Computed values

r2SCAN+rVV10 run on triclinic C₆H₁₅BaO₁₃P₃ (P1̄) finished: E_above_hull = 96 meV atom⁻¹, cohesion energy = 4.68 eV/atom, ρ_calc = 2.31 g cm⁻³
r2SCAN+rVV10 run on tetragonal Fr₂TaOCl₅ (I4mm) finished: E_above_hull = 0.0 meV atom⁻¹, ρ_calc = 5.03 g cm⁻³, formation energy with SOC = -2.213 eV/atom
r2SCAN+rVV10 with HSE06 band edges run on kesterite-type Cu₂ZnGeTe₄, aluminum incorporated on the zinc sublattice, in the growth that favours it most (remark: further charges may be stable) finished: ΔHf (EF = E_VBM + Eg/2) = 0.32 eV
r²SCAN run on tetragonal Ca₂Ag₃Al₄Sn (P4̄m2) finished: calcium electric field gradient (Vzz) = 1.76 ×10²¹ V/m², EFG asymmetry parameter η at the Ca site = 0.32, Ca NQCC (absolute value) = 1.74 MHz, position of the highest-frequency peak in the calcium NQR spectrum = 0.369 MHz, tin electric field gradient (Vzz) = -7.01 ×10²¹ V/m², EFG asymmetry parameter η at the Sn site = 0.00
r2SCAN's bands fitted to HSE06's (with spin-orbit coupling) run on orthorhombic Sn₂SeS (Pmn2₁), temperature: 900, bands: hse06, carriers: holes, doping: 19 finished: E_CBM − E_VBM of the bands used (HSE06+SOC) = 1.14 eV
PET-OMat-S (machine-learned potential) run on monoclinic Au₂Ni₃B₂ (C2/m) (remark: without LO-TO splitting) finished: maximum zone-center phonon frequency (no LO-TO splitting) = 520 cm⁻¹
DD-RSH-CAM run on rhombohedral Ba₂CaC₆O₆N₆ (R3̄), potassium incorporated on the barium sublattice (remark: further charges may be stable) finished: E(-/0) - E_VBM = 1.58 eV, E_CBM - E(-/0) = 6.23 eV
r2SCAN+rVV10 run on triclinic YAsS₄ (P1̄), at 300 K finished: phononic part of the thermal conductivity = 2.5 W/mK, phonon thermal conductivity of the isotopically pure crystal = 2.5 W/mK, lattice thermal conductivity at a grain size of 100 nm = 1.7 W/mK, phonon thermal diffusivity = 1.6 mm²/s, constant-volume volumetric heat capacity ρc_v = 1.51 MJ/(m³ K), heat-capacity-weighted relative anharmonic linewidth (% of phonon frequency) = 1.7